DFT results

Compound; Symmetry; Method; Result
BaAuGeTe3; #11; r²SCAN+rVV10; "Ba 5p orbital occupancy per atom 6.0; mean energy of the filled barium 5p states measured from the Fermi level -13.43 eV; Au 5d orbital occupancy per atom 9.7; mean energy of the filled gold 5d states measured from the Fermi level -4.31 eV; Ge 4s orbital occupancy per atom 1.8; mean energy of the filled germanium 4s states measured from the Fermi level -7.25 eV"
Sc3SiN; Pm-3m; DFT-r2SCAN; "⟨q_Bader⟩(Sc) 1.48 e; ⟨q_Bader⟩(Si) -2.38 e; ⟨q_Bader⟩(N) -2.06 e"